{"formula": "Cr3WB4", "sg": "Pc, No. 7", "xc": "DFT (r2SCAN)", "length of lattice vector a [angstrom]": 4.200, "b lattice parameter [angstrom]": 4.200, "unit cell dimension c [angstrom]": 8.277, "crystal density [g cm⁻³]": 9.008, "mean distance to the closest neighbouring atom [angstrom]": 1.989, "lattice angle β of the conventional cell [deg]": 104.7}
{"formula": "SrCaB5O9Cl·H2O", "sg": "P1, No. 1", "case": "conduction electrons", "xc": "r²SCAN with spin–orbit coupling", "peak relaxation-time-normalized power factor at 300 K [×10¹⁰ W/(m K² s)]": 3.1, "peak relaxation-time-normalized power factor at 600 K [×10¹⁰ W/(m K² s)]": 8.4, "peak relaxation-time-normalized power factor at 900 K [×10¹⁰ W/(m K² s)]": 15}
{"formula": "Ga7BN8", "sg": "Cm, No. 8", "case": "C_N defect, crystallographic site 4b, atomic coordinates (0.08, 0.28, 0.53)", "xc": "hybrid DFT (HSE06)", "zero-phonon transition energy for electron capture by the q = 0 defect [eV]": 2.33, "Franck–Condon shift for electron capture at charge 0 [eV]": 0.67, "mean phonon energy ħω for electron capture at q = 0 [meV]": 70, "lower bound to the Huang-Rhys S factor for electron capture at a centre in charge state 0": 9.6, "classical electron capture barrier for charge state 0 [eV]": 1.02, "photoluminescence peak energy for radiative recombination of a conduction-band electron with the defect in charge state 0 [eV]": 1.66}
{"formula": "LaCu5Au7", "sg": "Imm2, No. 44", "xc": "DFT (r2SCAN)", "orbital-resolved DOS at EF for La 5d (eV⁻¹ per La atom)": 0.55, "orbital-resolved DOS at EF for La 4f (eV⁻¹ per La atom)": 0.075, "orbital-resolved DOS at EF for Cu 3d (eV⁻¹ per Cu atom)": 0.11, "orbital-resolved DOS at EF for Au 5d (eV⁻¹ per Au atom)": 0.069}